DFT results

Task: estimate the r2SCAN result for monoclinic Y4Ni3Pd [Pm].
Answer: E above hull 13 meV atom⁻¹, energy of cohesion 4.82 eV atom⁻¹, density of states at the Fermi level 0.75 per eV per atom, unrenormalised electronic heat capacity coefficient 14.08 mJ/(mol K²) and calculated density 6.41 g/cc

Q: What does r2SCAN give for cubic Mg2Ni6BC [Fm-3m]?
A: The E above hull is 70 meV atom⁻¹, the energy of cohesion is 4.68 eV atom⁻¹, the density of states at the Fermi level is 0.81 per eV per atom, the unrenormalised electronic heat capacity coefficient is 19.0 mJ/(mol K²) and the calculated density is 6.38 g/cc.